With BEEF-vdW, we obtain for Mg2Ga2S5 (P-3m1) a unit cell volume of 190.6 Å³ and a number of atoms in the cell of 9.
Calculations on NiAg2Mn2O6 (R-3) with PET-OMat-S (machine-learned potential) (remark: not the ground state) yield a unit cell volume (hexagonal axes, Z = 3) of 392.8 Å³.
With r²SCAN, we obtain for Ca2YFe6As6 (I4/mmm) a unit cell volume (30 atoms) of 544.2 Å³ and a volume per atom of 18.14 Å³.
With TM, we obtain for SrPd2GaAl (I-4m2) a unit cell volume of 197.9 Å³ and a number of formula units Z of 2.
Calculations on ZrTi2VGe4 (Pmmm) with RPBE yield a unit cell volume of 136.0 Å³, a number of atoms in the cell of 8 and a volume per atom of 17.00 Å³.
Calculations on YMn16Ga12 (I-43m) with PBE yield a unit cell volume (58 atoms) of 852.6 Å³ and a volume per atom of 14.70 Å³.
Calculations on wurtzite ZnO (P63mc) with PET-MAD-S 1.6 (machine-learned potential) yield a unit cell volume of 47.22 Å³ and a number of formula units Z of 2.
With rVV10, we obtain for SnF4 (I-43m) (remark: doubtful: two programs disagree under rVV10) a unit cell volume of 138.4 Å³ and a number of formula units Z of 2.
Calculations on LaOs2Be2C (P4/mmm) with r²SCAN yield a unit cell volume (Z = 1) of 88.20 Å³ and a volume per atom of 14.70 Å³.
Calculations on Lu3InSe6 (R-3) with PBEsol yield a unit cell volume (hexagonal axes) of 1564 Å³ and a number of formula units Z of 6.
Calculations on Hg3SbI2Cl (Pm) with r2SCAN+rVV10 yield a unit cell volume (Z = 1) of 242.9 Å³.
With r2SCAN+rVV10, we obtain for AuSiF6 (P-1) a unit cell volume of 96.24 Å³ and a number of formula units Z of 1.